Calculated properties

* beta-CoO2H: HSE06 theoretical Eg^dir 4.19 eV, theoretical band gap with SOC 4.03 eV